Calculated properties

Formula & Symmetry & Method & Mean Bader charge (Pu) [e] & Mean Bader charge (B) [e] & Mean Bader charge (H) [e] \\
\hline
B$_2$H$_8$Pu & R-3m & r²SCAN & 1.60 & 1.81 & -0.65 \\